Q: What does Boltzmann equation in PET-MAD, on a structure that the potential relaxed and DFT didn't give for MgCd3S4 (space group P-43m) (temperature: 300)?
A: The share of the lattice thermal conductivity that is tunnelling between modes at 300 K by the Boltzmann equation in a learned potential is 2.68 %, the share of the heat-carrying phonons' scattering that is by four-phonon collisions at 300 K by the Boltzmann equation in a learned potential is 21.2 %, the free path beyond which half of the heat is carried at 300 K by the Boltzmann equation in a learned potential is 143.9 nm, the lattice thermal conductivity along a at 300 K by the Boltzmann equation in a learned potential is 8.71 W/(m K), the lattice thermal conductivity along b at 300 K by the Boltzmann equation in a learned potential is 8.71 W/(m K) and the lattice thermal conductivity along c at 300 K by the Boltzmann equation in a learned potential is 8.71 W/(m K).

Q: What does DFT (r2SCAN) give for LaCo2Si (space group R-3m, #166)?
A: The density is 6.38 g/cm³.

Q: What does r2SCAN+rVV10 with HSE06 band edges give for a tetragonal LaOF(101)/orthorhombic MgTe2O5(010) stack?
A: The valence offset (film less substrate) is -0.61 eV and the conduction offset (film less substrate) is 2.52 eV.

Q: What does SevenNet-l3i5+D3(BJ) (machine-learned potential) give for CuBiO2 (space group Pma2) (at 5 GPa) (remark: doubtful: it relaxed to a cell whose proportions differ from the given one's by over 8%)?
A: The volume is 13.6 Å³ per atom.

Q: What does hybrid DFT (HSE06) give for Sr8Bi3SbTe2 (space group C2, #5)?
A: The theoretical least direct gap is 1.68 eV and the theoretical band gap with spin-orbit coupling is 1.24 eV.

Q: What does DFT (r2SCAN) give for Ac2MgIrO6 (space group P21/c, #14)?
A: The site moments (Ir) is 0.46 μB.

Q: What does DFT (r2SCAN) give for Ta3Pd7Au2 (space group I4/mmm, #139)?
A: The plasma frequency is 3.98 eV, the rms Fermi velocity is 4.78 ×10⁵ m/s, the resistivity times mean free path is 16.6 ×10⁻¹⁶ Ω m², the lowest plasma frequency is 2.47 eV, the highest plasma frequency is 4.55 eV and the resistivity times mean free path along best axis is 12.7 ×10⁻¹⁶ Ω m².

Task: estimate the r2SCAN+U result for PbCo(PO4)2 (space group C2/m).
Answer: nearest neighbours (P–O) 1.53 Å and nearest neighbours (Co–O) 1.85 Å